DFT results

Calculations on orthorhombic NaCdCl3 in Pnma (temperature: 300) with Boltzmann equation in PET-MAD, on a structure that the potential relaxed and DFT didn't yield an avg. phonon linewidth/frequency (300 K, BTE, ML potential) of 18.80 %.